Crystal; Symmetry; Functional; Result
YScW2C3; Cm; r²SCAN; "N(EF) with SOC 0.22 per eV per atom; cohesion energy calculated with SO coupling 7.02 eV atom⁻¹"
hexagonal TaSi2; -; r²SCAN; "N(EF) with SOC 0.31 per eV per atom; cohesion energy calculated with SO coupling 6.06 eV atom⁻¹"
Mg2Pd4AuBi; R-3m; r²SCAN; N(EF) with SOC 0.36 per eV per atom
Ir2PtB2; I4/mmm; r²SCAN; "N(EF) with SOC 0.40 per eV per atom; cohesion energy calculated with SO coupling 6.26 eV atom⁻¹"
Ba2Au6GaSi; Fm-3m; r²SCAN; N(EF) with SOC 0.26 per eV per atom
HfV4Ru5; P4/mmm; r²SCAN; "N(EF) with SOC 0.92 per eV per atom; cohesion energy calculated with SO coupling 5.87 eV atom⁻¹"
URhGe; Pnma; r²SCAN; N(EF) with SOC 0.81 per eV per atom
PtAuZn2; Cmmm; r²SCAN; N(EF) with SOC 0.26 per eV per atom
SrCa3Sb3; P213; r2SCAN+rVV10; N(EF) with SOC 0.67 per eV per atom
PdAu14In; Amm2; r²SCAN; N(EF) with SOC 0.30 per eV per atom
MnSn3; P-1; r²SCAN; N(EF) with SOC 0.48 per eV per atom
Pt6Ge5; P21/m; r²SCAN; N(EF) with SOC 0.17 per eV per atom
Cu3Cr8SnS16; R3m; r²SCAN; N(EF) with SOC 0.25 per eV per atom
HfAg4; I4/m; r²SCAN; N(EF) with SOC 0.22 per eV per atom
YCuAu; P-6m2; r²SCAN; N(EF) with SOC 0.54 per eV per atom
HgVCl3; P-1; r2SCAN+U+rVV10; N(EF) with SOC 0.40 per eV per atom
Ta8Nb; I4/mmm; r²SCAN; "N(EF) with SOC 1.32 per eV per atom; cohesion energy calculated with SO coupling 7.39 eV atom⁻¹"
AgSn2; I4/mcm; r²SCAN; N(EF) with SOC 0.39 per eV per atom
BaAuSn2; C2/c; r²SCAN; N(EF) with SOC 0.36 per eV per atom
BaInSn4; Immm; r²SCAN; N(EF) with SOC 0.35 per eV per atom
Ba8InSn2; Immm; r²SCAN; N(EF) with SOC 0.45 per eV per atom
Sr3Ag2Au4; C2/m; r²SCAN; N(EF) with SOC 0.32 per eV per atom
Y4PtAsTe2; P2/m; r2SCAN+rVV10; N(EF) with SOC 0.54 per eV per atom
La8SnBi3Te4; R-3m; r2SCAN+rVV10; N(EF) with SOC 0.44 per eV per atom
Mg3HfPd4; P4/mmm; r²SCAN; N(EF) with SOC 0.46 per eV per atom
Mg2HfIn; P4/mmm; r²SCAN; N(EF) with SOC 0.40 per eV per atom
Ca2InBi5; I4/mmm; r2SCAN+rVV10; N(EF) with SOC 0.57 per eV per atom
Mn2TiSb; Fm-3m; r²SCAN; N(EF) with SOC 0.31 per eV per atom
La8AgAu2; C2/m; r²SCAN; N(EF) with SOC 0.87 per eV per atom
BaLaSb; I4/mmm; r2SCAN+rVV10; N(EF) with SOC 0.89 per eV per atom
Tl3AgU2Se6; C2/m; r2SCAN+rVV10; N(EF) with SOC 0.32 per eV per atom
PtAuTe4; C2/m; r2SCAN+rVV10; N(EF) with SOC 0.36 per eV per atom